Calculated properties

crystal  space group  system  functional  remark  result
cinnabar (HgS)  -  +1.5% shear strain between [0001] and [1-100]  SevenNet-l3i5+D3(BJ) (machine-learned potential)  -  lowest optical phonon at the zone centre (negative if imaginary) 34.82 cm⁻¹
NaY(PO4)F  C2/m  -  r2SCAN meta-GGA  -  elastic constant (C11) 192 GPa; elastic constant (C12) 49.3 GPa; elastic constant (C13) 91.8 GPa; elastic constant (C22) 251 GPa; elastic constant (C23) 55.8 GPa; elastic constant (C33) 189 GPa
FeRu₅Ga₄  P4/mmm, #123  recoil-free γ-ray resonance absorption by ruthenium-99  r2SCAN meta-GGA  -  mean isomer shift against Ru metal -0.49 mm/s
Sc₃RuIn₃Ge₂  P6̄2m, #189  -  r2SCAN meta-GGA  -  mean Bader basin volume (Sc) 12.5 Å³; mean Bader basin volume (Ru) 23.2 Å³; mean Bader basin volume (In) 21.2 Å³; mean Bader basin volume (Ge) 27.8 Å³
NbCo₄Ni  F4̄3m, #216  -  r2SCAN meta-GGA  -  elastic constant (C11) 292 GPa; elastic constant (C12) 158 GPa; elastic constant (C44) 86.0 GPa
Ca₃Ga₂O₆  I4/mmm, #139  -2% uniaxial strain along [100]  GW (G0W0 from PBE)  -  theoretical smallest direct gap 3.976 eV; median energy of the optical transitions 10.25 eV
AuCu₅Sn₃Bi₃  P3m1, #156  neutral Sn vacancy (VSn) (site 2 of 3), 36-atom cell, from the pure elements  HSE06 hybrid DFT  doubtful: it includes the strain energy of another functional's geometry  formation energy 1.22 eV
GaTeI  P2₁/c, #14  Sb dopant on a Te site (SbTe)  r2SCAN+rVV10, against HSE06's band edges  -  defect's acceptor level, above the valence-band top 0.88 eV; defect's deepest level, from the nearer band edge 0.88 eV
Ta2Si  I4/mcm  -  r2SCAN meta-GGA  -  thermal pressure at 300 K (a) 3.9 MPa/K; thermal pressure at 300 K (b) 3.9 MPa/K; thermal pressure at 300 K (c) 3.6 MPa/K
Tl3OAt  P63/mmc  -  r2SCAN meta-GGA  -  volume 30.7 Å³ per atom
BaFeCl₄  I4₁22, #98  -  r2SCAN+U+rVV10  -  energy above hull 82 meV/atom; density 2.89 g/cm³
Cs₂Ba₂(CO₃)₃  I2₁3, #199  -  r2SCAN meta-GGA  -  largest shear thickness coupling k2 0.0 %; largest clamped film e31f 0.02 C/m²; largest harvesting figure 0.01 GPa
HfZrMo₂Si₂  I4mm, #107  -  GGA-PBEsol  -  density of states within about 0.2 eV of the Fermi level 0.557 states/eV per atom; shear modulus (Hill average) 44.88 GPa; Young's modulus (Hill average) 124.4 GPa; elastic constant C11 197.8 GPa; elastic constant C12 194.7 GPa; elastic constant C13 129.2 GPa
MgFePt2  P4/mmm  -  PBEsol+SOC  -  net magnetic moment 0.87 μB per atom
SrIrIn₃  Pnma, #62  -  r2SCAN meta-GGA  -  states at the Fermi level 0.52 per eV per atom
Sc₃Ir₂Ga₄  C2/m, #12  -  r2SCAN meta-GGA  -  mean Bader basin volume (Sc) 10.8 Å³; mean Bader basin volume (Ir) 25.3 Å³; mean Bader basin volume (Ga) 17.5 Å³
KNd(SO₄)₂  P2₁/c, #14  -  r2SCAN meta-GGA  -  electron density of states mass 13 m_e; effective density of conduction states at 300 K 1.1e+21 per cm³; distance to the next conduction band 0.00 eV; hole mass 16 m_e; hole density of states mass 11 m_e; effective density of valence states at 300 K 9.5e+20 per cm³
Sr₃Lu₂O₆  I4/mmm, #139  n-type carriers  r2SCAN + SOC  -  highest power factor over relaxation time (300 K) 5.8 ×10¹⁰ W/(m K² s); highest power factor over relaxation time (600 K) 17 ×10¹⁰ W/(m K² s); highest power factor over relaxation time (900 K) 28 ×10¹⁰ W/(m K² s)
PbAs₂O₆  P3̄1m, #162  native O interstitial (Oᵢ)  DD-RSH-CAM  -  transition level above valence band (+1/0) 0.98 eV; transition level below conduction band (+1/0) 3.98 eV; transition level above valence band (0/-1) 2.76 eV; transition level below conduction band (0/-1) 2.20 eV; transition level above valence band (-1/-2) 3.26 eV; transition level below conduction band (-1/-2) 1.69 eV
LaTiPt2Al  I-4m2  -  r2SCAN meta-GGA  -  electrons per atom (filled shells, Pt 5d) 8.9; band centre from the Fermi level (filled shells, Pt 5d) -4.01 eV; electrons per atom (filled shells, Al 3p) 2.3; band centre from the Fermi level (filled shells, Al 3p) -3.18 eV
Ag₅Sn₄  I4/mmm, #139  -  PET-OMAD-S (machine-learned potential)  -  formation energy 0.05 eV per atom
CdGaBr₅  C2/c, #15  -  r2SCAN+rVV10  -  energy above hull 73 meV/atom; cohesive energy 2.59 eV/atom; density 4.26 g/cm³
C₄H₄N₈O₂  P2₁/c, #14  at 1.5 GPa  r2SCAN+D3(BJ)  -  lowest optical phonon at the zone centre (negative if imaginary) 61.62 cm⁻¹
Rh₅Ir₃  Pmm2, #25  -  r2SCAN meta-GGA  -  states at the Fermi level per eV per atom of its element (Rh 4d) 1.15; states at the Fermi level per eV per atom of its element (Ir 5d) 0.85